compound & symmetry & case & expt. & method & remark & calculated E_gap [eV] \\
\hline
SbTeO3Cl & Pnma & - & - & HSE & - & 4.48 \\
ScCuTlBr6 & C2 & - & - & HSE & - & 1.39 \\
Na3K2CsBr6 & C2/m & - & - & HSE & - & 5.35 \\
SrBrCl & F-43m & - & - & SCAN0 & - & 6.94 \\
ErLa2Cs3Te6 & C2/m & - & - & HSE & 4f levels left out & 2.11 \\
IrCrTlO6 & P312 & - & - & HSE & - & 0.00 \\
CuSeO3 & P21/c & - & CuSeO3 (phase not stated): band gap = 3.9 eV & HSE & - & 3.68 \\
CoRu4V5 & P4/mmm & - & - & GGA-PBEsol & - & 0.00 \\
ordered Mg0.2Cd0.8Te & I-4m2 & - & - & r²SCANh & - & 1.97 \\
PbRbCl3 & Pnma & - & - & HSE & - & 3.41 \\
Cs2PSe5 & P-1 & - & - & HSE & - & 2.33 \\
Ga5Dy3O12 garnet & - & - & - & r²SCANh & 4f levels left out & 5.15 \\
TaMg2N3 & Cmc21 & - & - & HSE & - & 4.17 \\
C16H28N10NiO10 & P-1 & - & - & r²SCAN+rVV10 & - & 3.56 \\
Pt14PdGe & Cmmm & - & - & r²SCAN & - & 0.00 \\
Al4Au3Co & P-3m1 & - & - & HSE12s+SOC & - & 0.00 \\
RhAgCs2F6 & Fm-3m & same cell size and shape as Cs2KRhF6 & - & PBE0 & - & 4.24 \\
CuIr4Ti & F-43m & - & - & HSE & - & 0.00 \\
Sr5BaO6 & C2/m & - & - & r²SCAN & - & 3.44 \\
C10H12N2 & Cc & at 1.5 GPa & - & r²SCAN0 & - & 4.60 \\
SnZnCsBr5 & C2/c & - & - & r²SCAN+rVV10 & - & 2.21 \\
Ag2Sn3Se8 & C2/m & - & - & HSE & - & 0.00 \\
Zn2Co3O8 & P63mc & - & - & HSE & - & 2.32 \\
ordered Cd0.5Zn0.5S & I-42d & - & - & HSE & - & 2.60 \\